DFT results

At the DFT-r2SCAN level, RbTlO2 [R-3m] shows a formation energy relative to the convex hull of 0.0 meV atom⁻¹, a cohesive energy Ec of 3.25 eV per atom, a crystal density of 7.94 g/cm³ and a heat of formation with spin-orbit effects included of -1.096 eV per atom.
At the DFT-r2SCAN level, Tl3Al2(PO4)3 [Pnma] shows a formation energy relative to the convex hull of 0.0 meV atom⁻¹, a cohesive energy Ec of 5.29 eV per atom, a crystal density of 5.55 g/cm³ and a heat of formation with spin-orbit effects included of -2.375 eV per atom.
At the r²SCAN+rVV10 level, Tl3Np3ZrS8 [R-3m] shows a formation energy relative to the convex hull of 45 meV atom⁻¹, a cohesive energy Ec of 5.04 eV per atom, a crystal density of 6.68 g/cm³ and a heat of formation with spin-orbit effects included of -1.451 eV per atom.
At the r²SCAN+rVV10 level, SbSeF [P3m1] shows a formation energy relative to the convex hull of 105 meV atom⁻¹, a cohesive energy Ec of 3.30 eV per atom, a crystal density of 5.75 g/cm³ and a heat of formation with spin-orbit effects included of -1.160 eV per atom.
According to DFT-r2SCAN, CsCdGaF6 [Imma] has a formation energy relative to the convex hull of 0.0 meV atom⁻¹, a cohesive energy Ec of 3.95 eV per atom and a crystal density of 4.72 g/cm³.
At the r²SCAN+U+rVV10 level, Rb2MoBr5Cl [Fmm2] shows a formation energy relative to the convex hull of 3 meV atom⁻¹ and a crystal density of 4.16 g/cm³.
At the r²SCAN+rVV10 level, BaInSb [Cm] shows a formation energy relative to the convex hull of 61 meV atom⁻¹, a cohesive energy Ec of 3.41 eV per atom, a crystal density of 5.94 g/cm³ and a heat of formation with spin-orbit effects included of -0.857 eV per atom.
At the DFT-r2SCAN level, IrSi3P2 [P1] shows a formation energy relative to the convex hull of 84 meV atom⁻¹, a cohesive energy Ec of 5.08 eV per atom, a crystal density of 5.61 g/cm³ and a heat of formation with spin-orbit effects included of -0.423 eV per atom.
According to r²SCAN+U+rVV10, VN2F4 [P2/m] has a formation energy relative to the convex hull of 39 meV atom⁻¹ and a crystal density of 2.48 g/cm³.
According to r²SCAN+rVV10, C8H8Cu2N8 [P21/c] has a formation energy relative to the convex hull of 247 meV atom⁻¹, a cohesive energy Ec of 4.82 eV per atom and a crystal density of 2.04 g/cm³.
According to DFT-r2SCAN, RbCdPdF6 [Imma] has a formation energy relative to the convex hull of 48 meV atom⁻¹, a cohesive energy Ec of 3.43 eV per atom and a crystal density of 4.82 g/cm³.
At the r²SCAN+rVV10 level, Tl3Nd2SmSe6 [C2/m] (remark: 4f levels left out) shows a formation energy relative to the convex hull of 0.0 meV atom⁻¹, a crystal density of 7.01 g/cm³ and a heat of formation with spin-orbit effects included of -1.555 eV per atom.
At the r²SCAN+U+rVV10 level, Mn3In2F8 [C2/m] shows a formation energy relative to the convex hull of 88 meV atom⁻¹ and a crystal density of 3.91 g/cm³.
At the r²SCAN+rVV10 level, C6H18FeHgN4Sb2Se5 [P-1] shows a formation energy relative to the convex hull of 80 meV atom⁻¹, a cohesive energy Ec of 3.78 eV per atom, a crystal density of 3.77 g/cm³ and a heat of formation with spin-orbit effects included of -0.210 eV per atom.
According to DFT-r2SCAN, Ag4ZrS4 [I-42m] has a formation energy relative to the convex hull of 51 meV atom⁻¹, a cohesive energy Ec of 3.85 eV per atom and a crystal density of 5.18 g/cm³.
At the r²SCAN+rVV10 level, Na3Ba2SrBiSb2 [Amm2] shows a formation energy relative to the convex hull of 2 meV atom⁻¹, a cohesive energy Ec of 3.01 eV per atom, a crystal density of 4.77 g/cm³ and a heat of formation with spin-orbit effects included of -1.017 eV per atom.
At the r²SCAN+rVV10 level, K4BaP2S8 [Ibam] shows a formation energy relative to the convex hull of 0.0 meV atom⁻¹, a cohesive energy Ec of 3.81 eV per atom and a crystal density of 2.56 g/cm³.
At the r²SCAN+U+rVV10 level, CsCuCo2Cl6 [C2/c] shows a formation energy relative to the convex hull of 56 meV atom⁻¹ and a crystal density of 3.51 g/cm³.
According to DFT-r2SCAN, Li5ScO4 [P2/m] has a formation energy relative to the convex hull of 27 meV atom⁻¹, a cohesive energy Ec of 4.79 eV per atom and a crystal density of 2.73 g/cm³.
According to r²SCAN+rVV10, C3H14F5N [P-1] has a formation energy relative to the convex hull of 66 meV atom⁻¹, a cohesive energy Ec of 3.71 eV per atom and a crystal density of 1.41 g/cm³.
According to r²SCAN+rVV10, B18H16S2 [P21/c] has a formation energy relative to the convex hull of 75 meV atom⁻¹, a cohesive energy Ec of 4.45 eV per atom and a crystal density of 1.24 g/cm³.
According to DFT-r2SCAN, GaPOSe3 [P1] has a formation energy relative to the convex hull of 96 meV atom⁻¹, a cohesive energy Ec of 3.54 eV per atom and a crystal density of 4.02 g/cm³.
According to r²SCAN+U+rVV10, Mn3PtO8 [R-3m] has a formation energy relative to the convex hull of 98 meV atom⁻¹, a crystal density of 6.24 g/cm³ and a heat of formation with spin-orbit effects included of -1.472 eV per atom.
At the r²SCAN+rVV10 level, C11H11F5O3S [P-1] shows a formation energy relative to the convex hull of 351 meV atom⁻¹, a cohesive energy Ec of 4.61 eV per atom and a crystal density of 1.82 g/cm³.